orthorhombic Sc3MgC [Pmmm] | r²SCAN | product of resistivity and electron mean free path along the least favourable axis: 104 ×10⁻¹⁶ Ω m²